Calculated properties

tetragonal BaGeMg [P4/nmm] by HSE06+SOC => undoped thermopower S at 300 K with relaxation time inversely proportional to the DOS 4 uV/K, undoped thermopower S at 600 K with relaxation time inversely proportional to the DOS 0 uV/K, undoped thermopower S at 900 K with relaxation time inversely proportional to the DOS -5 uV/K
Ta3MnGa2C2 [P3m1] by DFT-r2SCAN => ρλ along the worst axis 34.9 ×10⁻¹⁶ Ω m², transport spin polarization P<sub>t</sub> -22 %
monoclinic Mg<sub>2</sub>NpSe<sub>6</sub>Tl<sub>3</sub> [C2/m] by DFT-HSE06 => theoretical direct gap E<sub>g</sub>^dir 0.59 eV
rhombohedral As<sub>2</sub>CaTa [R-3m] by DFT-r2SCAN => magnetic moment 0.00 μB per atom
rhombohedral perovskite lanthanum aluminum oxide, (F<sub>O</sub>–N<sub>O</sub>) defect complex by DFT-r2SCAN (remark: the host may rearrange around F_O–N_O(+3); the host may rearrange around N_O(+2)) => pair binding energy ((F<sub>O</sub>-N<sub>O</sub>)<sup>+3</sup> from F<sub>O</sub><sup>+1</sup> + N<sub>O</sub><sup>+2</sup>, positive = bound) -0.17 eV
nickel monoboride (010) [Cmcm]/magnesium fluoride (100) [P4<sub>2</sub>/mnm] interface by r2SCAN+rVV10 with HSE06 band edges (remark: this method failed a lab check: a barrier's change between two metals on one substrate) => electron Schottky barrier 2.92 eV, hole Schottky barrier 6.71 eV
rhombohedral LiSbTe<sub>2</sub> [R-3m] by HLE17 => theoretical smallest valence-to-conduction band gap at the same k-point 1.182 eV
(110)-oriented cubic CaMgYZn surface [F-43m], 5.2 Å film by DFT-r2SCAN => workfunction 3.18 eV
hexagonal AlPdTh [P-62m] by DFT-r2SCAN => interband imaginary permittivity ε″ at 0.5 eV 48, interband imaginary permittivity ε″ at 0.75 eV 41, interband imaginary permittivity ε″ at 1 eV 44, interband imaginary permittivity ε″ at 1.25 eV 36, interband imaginary permittivity ε″ at 1.5 eV 39, interband imaginary permittivity ε″ at 2 eV 25
trigonal Fe<sub>2</sub>O<sub>9</sub>RhSr<sub>3</sub> [P-3m1] by r2SCAN+U => antiferromagnetic transition temperature 289 K, MFA critical temperature T<sub>c</sub> 646 K, asymptotic Curie temperature -327 K, spin-wave bandwidth 112 meV, fastest spin-wave speed 18 km/s, slowest magnon speed 1.9 km/s
tetragonal GaGeNaO<sub>4</sub> [I-4], neutral point defect O<sub>i</sub>, 35-atom cell, from the pure elements by DFT-HSE06 => formation enthalpy 1.72 eV
monoclinic F<sub>5</sub>SbZn [P2<sub>1</sub>/c] by DFT-r2SCAN => convex hull distance ΔE<sub>hull</sub> 35 meV per atom, crystal binding energy relative to isolated atoms 3.69 eV per atom, crystallographic density D<sub>x</sub> 4.80 g/cc, E<sub>form</sub> (SOC) -2.485 eV per atom